First-principles data

Compound; Symmetry; System; Theory; Surface energy [J m⁻²]
Mo2CrRuN4; P3m1; (11-20) surface, 5.6 Å film; GGA-PBEsol; 2.27